## Ba2 O6 Rh1 Sr1 in C2/m
r2SCAN results
theoretical bandgap energy: 0.65 eV

## Cu6 Se8 Ta1 V1 in P-4m2
GW (G0W0 from r2SCAN) results
theoretical bandgap energy: 1.65 eV

## Cu1 Nb1 in Cmcm, constrained to the NbIr lattice
HISS+SOC results
theoretical bandgap energy: 0.00 eV

## Hg1 Mg1 S2 in P3m1
HSE06 results
theoretical bandgap energy: 1.80 eV

## Cs3Ag2F9 in P-3m1
HSE06 results
theoretical bandgap energy: 2.89 eV

## Sn1 Te5 in P2/m
r2SCAN+D3(BJ)-ATM results
theoretical bandgap energy: 0.00 eV

## C1 F5 N1 S2 in P-1, under 1.5 GPa
HSE06+D3 results
theoretical bandgap energy: 4.69 eV

## La4 Ni3 Pt1 in Pmm2
r2SCAN results
theoretical bandgap energy: 0.00 eV

## Mo3S5Se in Cm
HISS+SOC results
theoretical bandgap energy: 0.00 eV

## Au1 La3 S6 in P-1
HSE06 results
theoretical bandgap energy: 1.70 eV

## Ge1 N8 Si5 in F-43m, under 4 GPa
PBEsol results
theoretical bandgap energy: 3.46 eV

## Mo3 Nb3 Rh1 Ru1 in Pmm2
vdW-DF3-opt1 results
theoretical bandgap energy: 0.00 eV